First-principles data

Sc2Rh4ZnSn (#166); HSEsol; cell volume (hexagonal axes, 24 atoms): 361.9 Å³
Pr2NiMnO6 double perovskite; r2SCAN+U; volume of the conventional unit cell: 231.2 Å³; number of atoms in the cell: 20